With r2SCAN meta-GGA, we obtain for ordered CdSe₀.₆Te₀.₄ (R3m) a volume of the unit cell (hexagonal axes, 30 atoms) of 939.6 Å³. With r2SCAN meta-GGA, we obtain for GeRu2O6 (P42/mnm) a unit cell volume (18 atoms) of 183.1 Å³ and a volume per atom of 10.17 Å³. Calculations on NbCrPbSrO₆ (F4̄3m) with MACE-MPA-0 (machine-learned potential) yield a conventional cell volume of 523.3 Å³ and a number of formula units Z of 4. Calculations on Mo₈PdCo₇Sr₁₆O₄₈ (P1̄) with r2SCAN+U yield a volume of the conventional unit cell of 999.2 Å³, a number of formula units Z of 1 and a volume per atom of 12.49 Å³. Calculations on Pd₂Co₂SiGe (P6̄m2) with DFT (PBE) (remark: not the ground state; doubtful) yield a volume of the conventional unit cell of 79.94 Å³ and a number of formula units Z of 1. With SevenNet-0+D3(BJ) (machine-learned potential), we obtain for vacancy-ordered double perovskite PtRb₂I₆ a conventional cell volume (36 atoms) of 1370 Å³ and a volume per atom of 38.04 Å³. With SCAN+rVV10, we obtain for BiSeI (P6₃mc) a unit cell volume of 208.1 Å³, a number of atoms in the cell of 6 and a volume per atom of 34.68 Å³. Calculations on Zn₂Os₄HfGe (P4/mmm) with HSE06 hybrid DFT yield a volume of the conventional unit cell (8 atoms) of 115.9 Å³. With r2SCAN meta-GGA, we obtain for InPtNd (P6̄2m) a volume of the unit cell of 207.4 Å³ and a number of formula units Z of 3. Calculations on YbSn3 (Pm-3m) with SevenNet-l3i5 (machine-learned potential) yield a cell volume (Z = 1) of 106.0 Å³. With r2SCAN meta-GGA, we obtain for NbScSi (Fmmm) a cell volume V (Z = 8) of 423.2 Å³ and a volume per atom of 17.63 Å³. With DFT (PBEsol), we obtain for Y4Pb7Ge (Cm) a unit cell volume (Z = 2) of 638.9 Å³. Calculations on Pt₂CsSe₃ (R3̄m) with r2SCAN+rVV10 yield a unit cell volume (hexagonal axes, Z = 6) of 1003 Å³. With r2SCAN meta-GGA, we obtain for Ga₃La (Pmmn) a unit-cell volume (Z = 2) of 173.0 Å³ and a volume per atom of 21.63 Å³. Calculations on CuMgTe₂ (Amm2) with HSE06 hybrid DFT yield a cell volume (Z = 2) of 203.5 Å³. With r2SCAN+D3(BJ), we obtain for TeS2 (R-3m) a conventional cell volume (hexagonal axes, Z = 3) of 222.9 Å³.